Crystal  Symmetry  Functional  Result
NbPd2  Immm  SevenNet-l3i5 (machine-learned potential)  cell volume 96.33 Å³; number of atoms in the cell 6; volume per atom 16.05 Å³
AlIn2Te4  I-4  MS-B86bl  unit cell volume 529.5 Å³; number of atoms in the cell 14; volume per atom 37.82 Å³
AsNO  Cc  PET-MAD-S 1.6 (machine-learned potential)  volume of the unit cell (12 atoms) 180.6 Å³
ordered KLiTe0.5Se0.5  Pmc2_1  r2SCAN+rVV10  unit cell volume (12 atoms) 311.2 Å³; volume per atom 25.94 Å³
F6HgPb  P-6  DFT (r2SCAN)  cell volume (Z = 1) 107.6 Å³
F5GaZn  C2/c  DFT (r2SCAN)  unit cell volume 332.9 Å³; number of atoms in the cell 28
LiAsSe2  Cc  hybrid DFT (HSE06)  cell volume V 362.9 Å³; number of atoms in the cell 16
Au8Zn2Sn  C2/m  DFT (r2SCAN)  conventional cell volume (22 atoms) 398.9 Å³
GeSi  I-4m2  DFT (PBE)  cell volume 69.99 Å³; number of formula units Z 2
Hf2N8PbSi3  Pm  DFT (PBE)  volume of the unit cell (Z = 1) 191.7 Å³; volume per atom 13.69 Å³
cubic perovskite calcium hafnate  Pm-3m  SevenNet-l3i5 (machine-learned potential)  unit cell volume 69.13 Å³; number of atoms in the cell 5
RbOCN  Ima2  r2SCANh  volume of the conventional unit cell 289.8 Å³; number of atoms in the cell 16